DFT results

| crystal | symmetry | functional | V/N [Å³ per atom] |
|---|---|---|---|
| Tl4TiO4 | I-4 | r2SCAN meta-GGA | 19 |